Computed values

| crystal | symmetry | case | method | remark | highest power factor over relaxation time (300 K) [×10¹⁰ W/(m K² s)] | highest power factor over relaxation time (600 K) [×10¹⁰ W/(m K² s)] | highest power factor over relaxation time (900 K) [×10¹⁰ W/(m K² s)] |
|---|---|---|---|---|---|---|---|
| monoclinic RhCaF5 | C2/c, monoclinic | holes in the valence band | r2SCAN with spin–orbit coupling | The undoped crystal's own electrons and holes change the coefficient by 10 μV/K or more up to 10¹⁹ per cm³ at 900 K, and the second set's often at heavier doping and lower temperature too. Those values, of which some even have their sign reversed, hang on the gap, and on giving electrons and holes the same relaxation time. r2SCAN usually makes a gap too narrow. HSE06 gives these bands a gap of 3.11 eV; The holes are so heavy that they may hop rather than move in bands, which the calculation assumes | 10 | 9.5 | 8.8 |